Within r²SCAN+rVV10, the (0001) surface of BiSiTe3 in R-3 is found to have a surface ionisation energy of 5.3 eV.